DFT results

Calculations on AgTiSc (#129) with r²SCAN yield a scandium electric field gradient (V_zz) of 0.73 ×10²¹ V/m², a quadrupole asymmetry parameter for scandium of 0.18, an abs(C_Q) for Sc of 3.86 MHz, a highest nuclear quadrupole resonance frequency of scandium of 0.824 MHz, a titanium electric field gradient (V_zz) of 3.65 ×10²¹ V/m² and a quadrupole asymmetry parameter for titanium of 0.02.
With r2SCAN+rVV10, we obtain for PaOSeI (R3m) a selenium electric field gradient (V_zz) of 8.53 ×10²¹ V/m², a quadrupole asymmetry parameter for selenium of 0.00, an iodine electric field gradient (V_zz) of 15.7 ×10²¹ V/m², a quadrupole asymmetry parameter for iodine of 0.00, an abs(C_Q) for I of 261 MHz and a highest nuclear quadrupole resonance frequency of iodine of 78.3 MHz.
Calculations on PtTi3C (#63) with r²SCAN yield a carbon electric field gradient (V_zz) of 0.36 ×10²¹ V/m².
Calculations on BiPd4As (#15) with r²SCAN yield a bismuth electric field gradient (V_zz) of 22.7 ×10²¹ V/m², a quadrupole asymmetry parameter for bismuth of 0.95, an abs(C_Q) for Bi of 231 MHz, a highest nuclear quadrupole resonance frequency of bismuth of 35.6 MHz, an arsenic electric field gradient (V_zz) of -9.90 ×10²¹ V/m² and a quadrupole asymmetry parameter for arsenic of 0.24.
With r2SCAN+rVV10, we obtain for K3La2PuS6 (C2/m) a lanthanum electric field gradient (V_zz) of 6.31 ×10²¹ V/m², a quadrupole asymmetry parameter for lanthanum of 0.04, an abs(C_Q) for La of 31.4 MHz and a highest nuclear quadrupole resonance frequency of lanthanum of 6.73 MHz.
With r²SCAN, we obtain for Pd9VZr2 (#123) a vanadium electric field gradient (V_zz) of 0.54 ×10²¹ V/m², a quadrupole asymmetry parameter for vanadium of 0.00, an abs(C_Q) for V of 0.681 MHz and a highest nuclear quadrupole resonance frequency of vanadium of 0.146 MHz.
With r²SCAN, we obtain for Ga2Ti5Te2 (#64) a gallium electric field gradient (V_zz) of 2.84 ×10²¹ V/m², a quadrupole asymmetry parameter for gallium of 0.22, an abs(C_Q) for Ga of 11.7 MHz, a highest nuclear quadrupole resonance frequency of gallium of 5.92 MHz, a tellurium electric field gradient (V_zz) of -3.31 ×10²¹ V/m² and a quadrupole asymmetry parameter for tellurium of 0.55.
With r²SCAN, we obtain for La2IrZn7 (P-4m2) a lanthanum electric field gradient (V_zz) of -1.27 ×10²¹ V/m², an abs(C_Q) for La of 6.34 MHz and a highest nuclear quadrupole resonance frequency of lanthanum of 1.36 MHz.